First-principles data

K3MnPu2S6 (C2/m) was studied in r²SCAN+rVV10, where its calculated SOC-corrected band gap equals 0.00 eV.
The random-alloy phase of Cu2Zn0.333Mg0.667SiSe4 (Pmn2_1) was studied in HSE, where its calculated SOC-corrected band gap equals 1.90 eV and its calculated band-gap bowing equals 0.19 eV.
NiIrPt (P4mm) was studied in r²SCAN, where its calculated SOC-corrected band gap equals 0.00 eV.
MnPt6Al (P4/mmm) was studied in r²SCAN, where its calculated SOC-corrected band gap equals 0.00 eV.
Within r²SCAN+rVV10, TmTe2 (P4/nmm) (remark: 4f levels left out) is found to have a calculated SOC-corrected band gap of 0.00 eV.
Within HSE, Ge3Nb8SiTe16 (P-1) is found to have a calculated SOC-corrected band gap of 0.20 eV.
The random-alloy phase of GexSn1−xSe (x = 0.896) (Pnma) was studied in HSE, where its calculated SOC-corrected band gap equals 1.37 eV and its calculated band-gap bowing equals 0.01 eV.
CaNiTa2N4 (Cmcm) was studied in r²SCAN, where its calculated SOC-corrected band gap equals 0.00 eV.
CaHg15Be16Te32 (I-4) was studied in HSEsol, where its calculated SOC-corrected band gap equals 1.61 eV, its volumetric mass density equals 6.91 g/cm³ and its energy above the lowest-energy combination of other phases equals 33 meV/atom.
Within r²SCAN, Ca3AuIn3Sn2 (P-62m) is found to have a calculated SOC-corrected band gap of 0.00 eV.
PbY8Ta3O21 (C2) was studied in r²SCANh, where its calculated SOC-corrected band gap equals 1.81 eV, its volumetric mass density equals 6.78 g/cm³ and its energy above the lowest-energy combination of other phases equals 17 meV/atom.
PdCu2AgAu (C2/m) was studied in r²SCAN, where its calculated SOC-corrected band gap equals 0.00 eV.
A random alloy of LuNb0.5Ta0.5O4 (C2/c) was studied in HSE, where its calculated SOC-corrected band gap equals 5.25 eV, its calculated direct gap Eg^dir equals 5.45 eV and its calculated band-gap bowing equals 0.89 eV.
Within r²SCAN, Mg8IrBi2 (C2/m) is found to have a calculated SOC-corrected band gap of 0.00 eV.
Within HSE, the random-alloy phase of ZrxSi1−xO2 (x = 0.925) (P2_1/c) is found to have a calculated SOC-corrected band gap of 5.37 eV.
MgIr2In (Fm-3m) was studied in r²SCAN, where its calculated SOC-corrected band gap equals 0.00 eV.
RaV12S16 (Cm) was studied in r²SCAN, where its calculated SOC-corrected band gap equals 0.47 eV.
Ni6PtGa (P-6m2) was studied in r²SCAN, where its calculated SOC-corrected band gap equals 0.00 eV.
Sc6SiTe2 (Pnma) was studied in r²SCAN, where its calculated SOC-corrected band gap equals 0.00 eV.
Within r²SCAN+rVV10, K2Pa2UTe6 (C2/m) is found to have a calculated SOC-corrected band gap of 0.00 eV.
Within r²SCAN, Cu2AuGa (Pmmn) is found to have a calculated SOC-corrected band gap of 0.00 eV.
Within HSE, AgAuTa2S4 (P-3m1) is found to have a calculated SOC-corrected band gap of 0.00 eV.
La2AuAl3 (P6_3/mmc) was studied in r²SCAN, where its calculated SOC-corrected band gap equals 0.00 eV.
KTlAsSe3 (Pmmn) was studied in r²SCAN+rVV10, where its calculated SOC-corrected band gap equals 0.00 eV.
Within r²SCAN, Hf2AsP (P63/mmc) is found to have a calculated SOC-corrected band gap of 0.00 eV.
Within r²SCAN, LiAm2O3 (Immm) is found to have a calculated SOC-corrected band gap of 0.00 eV.
The random-alloy phase of In2Si0.7Ge1.3O7 (C2/m) was studied in HSE, where its calculated SOC-corrected band gap equals 4.12 eV, its calculated direct gap Eg^dir equals 4.15 eV and its calculated band-gap bowing equals 0.19 eV.
The random-alloy phase of HfxZr1−xS2 (x = 0.257) (P-3m1) was studied in HSE, where its calculated SOC-corrected band gap equals 1.70 eV, its calculated minimum of Ec(k) − Ev(k) over the k-points evaluated equals 2.45 eV and its calculated band-gap bowing equals 0.09 eV.
Within r²SCAN, BaNbTeO6 (P-31c) is found to have a calculated SOC-corrected band gap of 0.00 eV.
Within HSE, a random alloy of CuIn0.75B0.25Se2 (I-42d) is found to have a calculated SOC-corrected band gap of 1.02 eV.
Ca2Pt4AgSn3 (P-4m2) was studied in r²SCAN, where its calculated SOC-corrected band gap equals 0.00 eV.
Y3PbC (Pm-3m) was studied in r²SCAN, where its calculated SOC-corrected band gap equals 0.00 eV.